According to r²SCAN+rVV10, cubic CsLiMoO4 has a density of 3.40 g/cm³ and a cohesive energy of 5.15 eV/atom.
At the r²SCAN+rVV10 level, Pd2Cu2Cd3Sn (space group #166) shows a formation energy of -0.23 eV per atom.